RuAl (110) [Pm-3m]/Cu2O (110) [Pn-3m] interface / r²SCAN+rVV10 / shortest distance across: 2.14 Å
Mg (0001) [P63/mmc]/CuGaTe2 (103) [I-42d] interface / r²SCAN+rVV10 / shortest distance across: 2.59 Å / interface dipole: -0.77 eV
Pd2Si (10-10) [P-62m]/C (110) [Fd-3m] interface, lattice match 2 / r²SCAN+rVV10 / shortest distance across: 1.97 Å
ErAs (100) [Fm-3m]/RbHoS2 (0001) [R-3m] interface / r²SCAN+rVV10 / shortest distance across: 3.69 Å / interface dipole: 2.27 eV
R-3m B13C2(01-12) on Fm-3m HgF2(110) / r²SCAN+rVV10 / shortest distance across: 1.39 Å / interface dipole: -0.38 eV
Ti5Te4 (100) [I4/m]/Ca2SiO4 (010) [Pnma] interface / r²SCAN+rVV10 / shortest distance across: 2.01 Å / interface dipole: 1.57 eV
Pm-3m SrTl(110) on F-43m TiNiSn(110) / r²SCAN+rVV10 / shortest distance across: 2.86 Å / interface dipole: -1.11 eV
P63/mmc Ti3AlC2(0001) on P6322 BaAl2O4(0001) / r²SCAN+rVV10 / shortest distance across: 2.30 Å / interface dipole: 2.50 eV